Formula, Space group, System, Functional, Remark, Result
SnB2S4, "Cccm, orthorhombic", -, r²SCAN, has imaginary modes, largest imaginary phonon frequency -27 1/cm; largest phonon frequency in the Brillouin zone 782 1/cm
Li4(OH)3Br, "P21/m, monoclinic", hole transport, r2SCAN+SOC, "The holes are so heavy that they may hop rather than move in bands, which the calculation assumes", highest power factor normalised by the relaxation time at 300 K 5.6 ×10¹⁰ W/(m K² s); highest power factor normalised by the relaxation time at 600 K 7.5 ×10¹⁰ W/(m K² s); highest power factor normalised by the relaxation time at 900 K 7.8 ×10¹⁰ W/(m K² s)
Ir3Ge(1 1 0), "I4/mcm, tetragonal", terminated by a half-occupied layer of Ir over Ir, r²SCAN, -, "shift of the outer Ir atoms toward the vacuum, relative to the slab midplane -0.34 Å"
C16H14MnN3O4, "P-1, triclinic", -, r2SCAN+rVV10 shifted to the HSE06 gap, -, photon energy hν at the 1 per micron onset of direct absorption 3.41 eV; calculated optical absorption onset relative to Eg 0.02 eV; photon energy hν at the 10 per micron onset of direct absorption 3.57 eV; direct-transition absorption coefficient α(589 nm) 0.00 per μm; η_max of an ideal 0.5 μm thick solar cell (direct transitions only) 1.4 %
amorphous (Al2O3)0.62(La2O3)0.31(Sc2O3)0.07, -, -, r2SCAN+rVV10, a learned potential made the glass, average BEC of Al 2.71 e; average BEC of La 3.98 e; average BEC of O -2.11 e; average BEC of Sc 3.49 e
PtAu3, R-3m, -, r²SCAN, -, avg. Bader vol. (Pt) 16.8 Å3; avg. Bader vol. (Au) 16.9 Å3
K2Ac2Hf3O10, "I4/mmm, tetragonal", -, r²SCAN, -, principal EFG component Vzz at the K site 0.36 ×10²¹ V/m²; quadrupole asymmetry parameter for potassium 0.00; unsigned quadrupole coupling constant (QCC) of K 0.526 MHz; position of the highest-frequency peak in the potassium NQR spectrum 0.263 MHz; principal EFG component Vzz at the Ac site 6.99 ×10²¹ V/m²; quadrupole asymmetry parameter for actinium 0.00
cubic CdTe(110) covered by tetragonal GdVO4(100), -, -, r2SCAN+rVV10, -, work of separation W_sep 0.592 J m-2; minimum distance across the interface d_min 2.30 Å; interface dipole barrier -0.0476 eV
RbBaAs3, "C2/m, monoclinic", -, r2SCAN+rVV10 shifted to the HSE06 gap, -, calculated optical absorption onset relative to Eg 0.06 eV; photon energy hν at the 10 per micron onset of direct absorption 2.40 eV; direct-transition absorption coefficient α(589 nm) 3.3 per μm; η_max of an ideal 0.5 μm thick solar cell (direct transitions only) 29.0 %
MnSc2Se4, "Fd-3m, cubic", "neutral manganese monovacancy, Mn-rich", r²SCAN, -, energy of formation with atoms fixed at their unrelaxed positions 3.61 eV
scheelite LuVO4, -, hole transport, HSE06+SOC, -, highest power factor normalised by the relaxation time at 300 K 22 ×10¹⁰ W/(m K² s); highest power factor normalised by the relaxation time at 600 K 39 ×10¹⁰ W/(m K² s); highest power factor normalised by the relaxation time at 900 K 43 ×10¹⁰ W/(m K² s)
LiNpI6, P-31m, -, r2SCAN+rVV10, -, energy above the hull (EAH) 91 meV per atom; atomisation energy per atom 2.87 eV/atom; ρ 5.29 g/cm^3; formation enthalpy with spin-orbit coupling -0.974 eV/atom
"cubic Au(110) covered by tetragonal MnPt(001), lattice match 2", -, -, r2SCAN+rVV10, -, work of separation W_sep 3.36 J m-2; minimum distance across the interface d_min 2.66 Å; contact potential Vc -0.585 eV
Li2PaSn3Se6, "C2/m, monoclinic", -, r2SCAN+rVV10, -, calculated direct band gap 0.86 eV; calculated band-gap energy (incl. SOC) 0.67 eV
Ba3CeZrS6, "R-3c, rhombohedral", -, HSE06, -, calculated direct band gap 0.83 eV
C7H6N4O, "P-1, triclinic", -, DD-r2SCANH, -, calculated band gap 4.52 eV